* HfPt2 [Cmcm, #63]: HSE06 cell volume V (12 atoms) 205.0 Å³
* PbVN2 [R-3m, #166]: PET-OMat-S (machine-learned potential) cell volume (hexagonal axes) 156.2 Å³, number of formula units Z 3
* WCu3 [P-1, #2]: r²SCAN cell volume (Z = 20) 1022 Å³
* TaPt [Pmma, #51]: PET-OMAD-S (machine-learned potential) unit cell volume (4 atoms) 63.69 Å³
* K3ScCl6 [R-3, #148]: PET-OMat-S (machine-learned potential) cell volume (hexagonal axes, 30 atoms) 951.7 Å³
* indium arsenate [Cmcm, #63]: HSE06 cell volume V (24 atoms) 318.1 Å³
* BaCu5AgP2 [P4/mmm, #123]: r2SCAN+rVV10 conventional cell volume (9 atoms) 148.6 Å³
* ZnAl4 [I4/m]: r²SCAN cell volume 157.6 Å³, number of atoms in the cell 10, volume per atom 15.76 Å³